Computed values

| Crystal | Symmetry | Functional | Conventional cell volume [Å³] | Number of formula units Z |
|---|---|---|---|---|
| Ag₅CdCl₁₂ | P1̄ | r2SCAN+rVV10 | 433.8 | 1 |